PBEsol+DMFT gives RuGe (space group P63/mmc) (starting from the NiAs-type structure) an electronic heat capacity coefficient γ of 4.446 mJ/(mol K²).
DFT (r2SCAN) predicts that TaPtGa (space group F-43m) has a vibrational entropy (50 K) of 8.4 J/(mol K), a vibrational entropy (100 K) of 32.4 J/(mol K), a vibrational entropy (200 K) of 73.5 J/(mol K), a vibrational entropy (298 K) of 101.1 J/(mol K), a vibrational entropy (600 K) of 151.8 J/(mol K) and a vibrational entropy (1000 K) of 189.9 J/(mol K).
r2SCAN+rVV10 predicts that BaRhPdBi2 (space group P21/m) has an energy above hull of 0.0 meV/atom, a cohesive energy of 4.14 eV/atom, a states at Fermi level of 0.61 per eV per atom, an unenhanced Sommerfeld coefficient of 7.15 mJ/(mol K²), a density of 10.05 g/cm³ and a formation energy with spin-orbit coupling of -0.586 eV/atom.
DFT (r2SCAN) predicts that Ba2RhZn3 (space group Fmmm) has an energy above hull of 79 meV/atom, a cohesive energy of 2.58 eV/atom, a states at Fermi level of 0.73 per eV per atom, an unenhanced Sommerfeld coefficient of 10.32 mJ/(mol K²) and a density of 5.92 g/cm³.
DFT (r2SCAN) predicts that Ta2Co3Ir3 (space group Pmmm) has an energy above hull of 20 meV/atom, a cohesive energy of 6.85 eV/atom, a states at Fermi level of 0.57 per eV per atom, an unenhanced Sommerfeld coefficient of 10.80 mJ/(mol K²), a density of 17.01 g/cm³ and a formation energy with spin-orbit coupling of -0.419 eV/atom.
PET-OMAD-S (machine-learned potential) predicts that Pb3S2Se (space group P-3m1) has a lowest optical phonon at the zone centre (negative if imaginary) of 42.50 cm⁻¹, a mean linear thermal expansion coefficient at 300 K of 23.17 10⁻⁶/K, a thermal expansion coefficient across the c axis at 300 K of 12.37 10⁻⁶/K, a thermal expansion coefficient along the c axis at 300 K of 44.76 10⁻⁶/K, a mean Grüneisen parameter at 300 K of 2.348 and a heat capacity at constant pressure at 300 K of 153.48 J/(mol K).
r2SCAN+rVV10 predicts that PNF2 (space group Cmc21) has a vibrational entropy (50 K) of 14.0 J/(mol K), a vibrational entropy (100 K) of 30.8 J/(mol K), a vibrational entropy (200 K) of 58.4 J/(mol K), a vibrational entropy (298 K) of 80.8 J/(mol K), a vibrational entropy (600 K) of 133.2 J/(mol K) and a vibrational entropy (1000 K) of 178.8 J/(mol K).
r2SCAN+DMFT at 600 K with a fixed double counting gives VCr2C (space group Cmcm) a magnetic ions' share of the states at the poorer edge of the gap by DMFT, taken as 0 if there is no gap or a wide band sets it of 0.00 % and an electronic heat capacity coefficient by DMFT of 8.4 mJ/(mol K²).
DFT (r2SCAN) gives amorphous W79Ta21 (remark: a learned potential made the glass; some cells are partly ordered) a states at Fermi level of 0.70 per eV per atom and a bare Sommerfeld coefficient of 2.0 ×10⁻⁴ k_B/K per atom.
PBEsol+DMFT predicts that ZrNiCdAl (space group P-6m2) has an electronic heat capacity coefficient γ of 4.644 mJ/(mol K²).
DFT (r2SCAN) gives La2O2Te (space group P63/mmc) a vibrational entropy (50 K) of 16.5 J/(mol K), a vibrational entropy (100 K) of 52.5 J/(mol K), a vibrational entropy (200 K) of 113.0 J/(mol K), a vibrational entropy (298 K) of 156.5 J/(mol K), a vibrational entropy (600 K) of 239.0 J/(mol K) and a vibrational entropy (1000 K) of 302.0 J/(mol K).
PET-OMAD-S (machine-learned potential) gives SrMg5As4 (space group P-3m1) a lowest optical phonon at the zone centre (negative if imaginary) of 62.30 cm⁻¹, a mean linear thermal expansion coefficient at 300 K of 17.37 10⁻⁶/K, a mean Grüneisen parameter at 300 K of 1.557, a heat capacity at constant pressure at 300 K of 238.8 J/(mol K) and an entropy at 298.15 K of 332.4 J/(mol K).
DFT (r2SCAN) predicts that YRh2B2 (space group Fddd) has an energy above hull of 24 meV/atom, a cohesive energy of 6.24 eV/atom, a states at Fermi level of 0.39 per eV per atom, an unenhanced Sommerfeld coefficient of 4.60 mJ/(mol K²) and a density of 7.37 g/cm³.
PBEsol+DMFT gives TaNb2C2 (space group R-3m) an electronic heat capacity coefficient γ of 4.315 mJ/(mol K²).
DFT (r2SCAN) gives β-Ba3Y(BO3)3 a vibrational entropy (50 K) of 32 J/(mol K), a vibrational entropy (100 K) of 106 J/(mol K), a vibrational entropy (200 K) of 237 J/(mol K), a vibrational entropy (298 K) of 338 J/(mol K), a vibrational entropy (600 K) of 558 J/(mol K) and a vibrational entropy (1000 K) of 744 J/(mol K).
DFT (r2SCAN) gives sigma-Ta2Al (space group P42/mnm) a vibrational entropy (50 K) of 8.4 J/(mol K), a vibrational entropy (100 K) of 30.6 J/(mol K), a vibrational entropy (200 K) of 68.1 J/(mol K), a vibrational entropy (298 K) of 94.5 J/(mol K), a vibrational entropy (600 K) of 144.3 J/(mol K) and a vibrational entropy (1000 K) of 182.1 J/(mol K).
PBEsol+DMFT gives NiAs-type VS an electronic heat capacity coefficient γ of 6.710 mJ/(mol K²).
r2SCAN+rVV10 predicts that Tl2PuTe3 (space group C2/m) has an energy above hull of 45 meV/atom, a cohesive energy of 3.40 eV/atom, a states at Fermi level of 0.61 per eV per atom, an unenhanced Sommerfeld coefficient of 8.64 mJ/(mol K²), a density of 8.15 g/cm³ and a formation energy with spin-orbit coupling of -0.716 eV/atom.
DFT (r2SCAN) predicts that SrAg2O4 (space group I41/a) has a vibrational entropy (50 K) of 11.9 J/(mol K), a vibrational entropy (100 K) of 42.7 J/(mol K), a vibrational entropy (200 K) of 104.3 J/(mol K), a vibrational entropy (298 K) of 155.4 J/(mol K), a vibrational entropy (600 K) of 263.2 J/(mol K) and a vibrational entropy (1000 K) of 348.6 J/(mol K).
DFT (r2SCAN) predicts that PdCuAl2 (space group Fm-3m) has a lowest optical phonon at the zone centre (negative if imaginary) of 125.1 cm⁻¹, a mean linear thermal expansion coefficient at 300 K of 13.58 10⁻⁶/K, a mean Grüneisen parameter at 300 K of 2.255, a heat capacity at constant pressure at 300 K of 94.64 J/(mol K) and an entropy at 298.15 K of 124.48 J/(mol K).
DFT (r2SCAN) gives Ti4Au3Zn2 (space group C2/m) an energy above hull of 97 meV/atom, a cohesive energy of 3.87 eV/atom, a states at Fermi level of 0.51 per eV per atom, an unenhanced Sommerfeld coefficient of 10.89 mJ/(mol K²), a density of 10.39 g/cm³ and a formation energy with spin-orbit coupling of -0.339 eV/atom.
PBEsol+DMFT predicts that Co2PtNi6 (space group C2/m) has an electronic heat capacity coefficient γ of 171.81 mJ/(mol K²).
DFT (r2SCAN) gives LaInAl3 (space group Imma) an energy above hull of 16 meV/atom, a cohesive energy of 3.82 eV/atom, a states at Fermi level of 0.35 per eV per atom, an unenhanced Sommerfeld coefficient of 4.10 mJ/(mol K²) and a density of 5.00 g/cm³.
PBEsol+DMFT predicts that CoNiCu3 (space group Imm2) (under an applied pressure of 5 GPa) has an electronic heat capacity coefficient γ of 47.910 mJ/(mol K²).